Computed values

With PET-OMat-S (machine-learned potential), we obtain for Na3Bi (P-3c1) a conventional cell volume (24 atoms) of 765.0 Å³. With DFT-r2SCAN, we obtain for Pt2GeSi (P21/c) a cell volume V of 252.2 Å³, a number of formula units Z of 4 and a volume per atom of 15.76 Å³. With DFT-r2SCAN, we obtain for Co2InAg3Cu4 (Amm2) a cell volume of 283.7 Å³ and a number of atoms in the cell of 20. Calculations on TaNbO5 (I4mm) with MACE-MPA-0 (machine-learned potential) yield a volume of the unit cell (14 atoms) of 271.7 Å³. With r²SCAN+U, we obtain for KFeTi3O8 (Cm) a volume of the conventional unit cell (Z = 2) of 306.0 Å³ and a volume per atom of 11.77 Å³. Calculations on CsRbHfCl2I4 (Cm) with MS0 yield a unit-cell volume of 736.4 Å³, a number of atoms in the cell of 18 and a volume per atom of 40.91 Å³. With DFT-HSE06, we obtain for AgCdSbS4 (I-4) a cell volume V of 383.8 Å³ and a number of formula units Z of 2. With r²SCAN+rVV10, we obtain for Pr4RuHg (F-43m) a unit cell volume (96 atoms) of 2716 Å³. With DFT-PBEsol, we obtain for CdZn2O3 (P3m1) a unit-cell volume (Z = 2) of 158.1 Å³. With SOGGA, we obtain for hexagonal Pd2Ge (P-62m) a cell volume V (Z = 3) of 130.7 Å³. Calculations on Cd3ZnIn2 (P4/mmm) with DFT (LDA) yield a unit-cell volume of 124.5 Å³ and a number of formula units Z of 1. Calculations on TaMnP (Pnma) with DFT-r2SCAN yield a conventional cell volume of 158.9 Å³, a number of atoms in the cell of 12 and a volume per atom of 13.24 Å³. Calculations on Mg5S3SeTe (Imm2) with DFT (LDA) yield a volume of the conventional unit cell of 498.8 Å³, a number of formula units Z of 2 and a volume per atom of 24.94 Å³. With DFT-HSE06, we obtain for Ba2Ag4InSi3 (P-4m2) a unit-cell volume (10 atoms) of 231.8 Å³. With DFT-PBEsol, we obtain for L11 NiCu a conventional cell volume (hexagonal axes, 6 atoms) of 64.55 Å³. Calculations on MnFeAs (P-62m) with DFT-r2SCAN yield a cell volume of 127.4 Å³ and a number of formula units Z of 3.